{"formula": "Li4IrGa2", "sg": "R-3m", "xc": "r2SCAN, quasi-harmonic to first order", "average linear CTE at room temperature (r2SCAN) [ppm/K]": 24.5, "r2SCAN Grüneisen parameter γ at room temperature": 1.05, "isochoric temperature derivative of pressure at room temperature from r2SCAN [MPa/K]": 2.60}
{"formula": "scheelite-type CaSeO4", "xc": "r2SCAN+rVV10, quasi-harmonic to first order", "average linear CTE at room temperature (r2SCAN) [ppm/K]": 13.0, "average linear thermal expansion coefficient from 300 to 1000 K calculated with r2SCAN [ppm/K]": 14.5, "r2SCAN Grüneisen parameter γ at room temperature": 1.40, "isochoric temperature derivative of pressure at room temperature from r2SCAN [MPa/K]": 3.45}
{"formula": "Mg2Co5B4", "sg": "Fmmm", "xc": "r2SCAN, quasi-harmonic to first order", "average linear CTE at room temperature (r2SCAN) [ppm/K]": 6.9, "average linear thermal expansion coefficient from 300 to 1000 K calculated with r2SCAN [ppm/K]": 8.3, "r2SCAN Grüneisen parameter γ at room temperature": 1.14, "isochoric temperature derivative of pressure at room temperature from r2SCAN [MPa/K]": 3.66}
{"formula": "Ruddlesden–Popper Ba3Zr2O7", "xc": "r2SCAN, quasi-harmonic to first order", "average linear CTE at room temperature (r2SCAN) [ppm/K]": 8.7, "average linear thermal expansion coefficient from 300 to 1000 K calculated with r2SCAN [ppm/K]": 9.5, "r2SCAN Grüneisen parameter γ at room temperature": 1.52, "isochoric temperature derivative of pressure at room temperature from r2SCAN [MPa/K]": 3.31, "coefficient of thermal expansion α_a in the a direction at room temperature calculated with r2SCAN [ppm/K]": 7.7, "linear thermal expansion coefficient along the b axis at room temperature (r2SCAN) [ppm/K]": 7.7}
{"formula": "ScCoC2", "sg": "P4/nmm", "xc": "r2SCAN, quasi-harmonic to first order", "average linear CTE at room temperature (r2SCAN) [ppm/K]": 7.3, "average linear thermal expansion coefficient from 300 to 1000 K calculated with r2SCAN [ppm/K]": 8.8, "r2SCAN Grüneisen parameter γ at room temperature": 1.53, "isochoric temperature derivative of pressure at room temperature from r2SCAN [MPa/K]": 4.58}
{"formula": "M-fergusonite SmNbO4", "xc": "r2SCAN, quasi-harmonic to first order", "average linear CTE at room temperature (r2SCAN) [ppm/K]": 12.2, "r2SCAN Grüneisen parameter γ at room temperature": 1.89, "isochoric temperature derivative of pressure at room temperature from r2SCAN [MPa/K]": 4.62, "coefficient of thermal expansion α_a in the a direction at room temperature calculated with r2SCAN [ppm/K]": 27.3, "linear thermal expansion coefficient along the b axis at room temperature (r2SCAN) [ppm/K]": 15.6, "coefficient of linear thermal expansion parallel to c at room temperature from DFT with the r2SCAN functional [ppm/K]": -10.6}